r²SCAN predicts that Sr$_{3}$Sc$_{4}$O$_{9}$ (strontium scandium oxide) in R3 has a formation energy of -3.5 eV/atom.

r²SCAN shifted to the HSE06 gap gives ZnAl2SeS3 in P1 a refractive index at 589 nm (at 42° from c) of 2.31, a refractive index at 589 nm (at 51° from c) of 2.32 and a refractive index at 589 nm (at 43° from b) of 2.33.

r²SCAN+rVV10 gives PbO$_{2}$ (lead oxide) in P2$_{1}$/m an elastic constant (C11) of 59.9 GPa, an elastic constant (C12) of 17.8 GPa, an elastic constant (C13) of 12.7 GPa, an elastic constant (C22) of 158 GPa, an elastic constant (C23) of 10.4 GPa and an elastic constant (C33) of 20.5 GPa.

r²SCAN shifted to the HSE06 gap predicts that SrLu2O4 in Cmcm has a refractive index at long wavelengths of 1.93, an electronic permittivity of 3.73, a refractive index at 589 nm of 1.96, a birefringence at long wavelengths of 0.054, a birefringence at 589 nm of 0.060 and a Abbe number of 46.

r²SCAN+rVV10 with HSE06 band edges gives a Te-on-Zn antisite defect in Zn$_{3}$BeTe$_{4}$ (zinc beryllium telluride) in I$\bar{4}$2m (2a position (0, 0, 0), optimal growth conditions for forming this defect) a formation energy with Fermi level at valence band top (charge +2) of 1.20 eV, a formation energy with Fermi level at valence band top (charge +1) of 1.28 eV, a formation energy with Fermi level at valence band top (charge 0) of 1.83 eV, a formation energy with Fermi level at valence band top (charge -1) of 3.27 eV and a formation energy with Fermi level at valence band top (charge -2) of 4.85 eV.

r²SCAN + SOC gives alpha-GeS a undoped conductivity over relaxation time (a, 600 K) of 4.7e-05 ×10¹⁸ per Ω m s, a undoped conductivity over relaxation time (a, 900 K) of 0.0064 ×10¹⁸ per Ω m s, a undoped conductivity over relaxation time (b, 600 K) of 1.4e-05 ×10¹⁸ per Ω m s, a undoped conductivity over relaxation time (b, 900 K) of 0.0024 ×10¹⁸ per Ω m s, a undoped conductivity over relaxation time (c, 600 K) of 1.9e-05 ×10¹⁸ per Ω m s and a undoped conductivity over relaxation time (c, 900 K) of 0.0032 ×10¹⁸ per Ω m s.

r²SCAN predicts that the Y-Au-Zn compound YAu$_{2}$Zn$_{4}$ in P4$_{2}$/mnm has a formation energy of -0.5 eV/atom.

r²SCAN+rVV10 gives C$_{28}$H$_{24}$CoN$_{6}$O$_{8}$ in P$\bar{1}$ an other spins edge below the valence band top of 0.19 eV and an other spins edge above the conduction band bottom of 0.09 eV.

r²SCAN predicts that laurionite-type Ba(OH)Cl has a strongest infrared line of 678 cm-1, a strongest infrared line's intensity of 208 km/mol, a total infrared intensity of 1333 km/mol and a highest polar longitudinal frequency of 3708 cm-1.

r²SCAN predicts that Ca5 N2 Se2 in C2/m has a mean phonon frequency (Ca) of 190 cm-1, a mean phonon frequency (N) of 343 cm-1 and a mean phonon frequency (Se) of 133 cm-1.

PBEsol predicts that Hf1 O8 Pb1 Si2 in P3 (remark: doubtful) has a hole mass (harmonic mean over directions) of 3.386 m_e.

r²SCAN shifted to the HSE06 gap gives Ce3 N2 Sb2 in C2/m a refractive index at long wavelengths of 5.03, an electronic permittivity of 25.3, a refractive index at 589 nm of 3.35, a birefringence at long wavelengths of 1.082, a birefringence at 589 nm of 1.242 and an onset of direct absorption at 1 per μm of 0.62 eV.

r²SCAN predicts that the Ta-Mo-Au compound Ta$_{6}$Mo$_{5}$Au in Immm has an interband ε2 (0.5 eV) of 114, an interband ε2 (0.75 eV) of 69, an interband ε2 (1 eV) of 47, an interband ε2 (1.25 eV) of 44, an interband ε2 (1.5 eV) of 40 and an interband ε2 (2 eV) of 30.

r²SCAN+rVV10 predicts that K$_{2}$MgPuSe$_{4}$ (potassium magnesium plutonium selenide) in P2/m has an energy above hull of 15 meV/atom, a cohesive energy of 3.83 eV/atom, a density of 4.99 g/cm³ and a formation energy with spin-orbit coupling of -1.567 eV/atom.

r²SCAN+rVV10 predicts that a (40$\bar{1}$)-oriented As2 Cl1 surface in C2/m has a surface energy of 0.2 J/m2.

r²SCAN predicts that the (001) facet of CaSc$_{2}$S$_{4}$ (calcium scandium sulfide) in Pnma has a surface energy of 0.7 J/m2.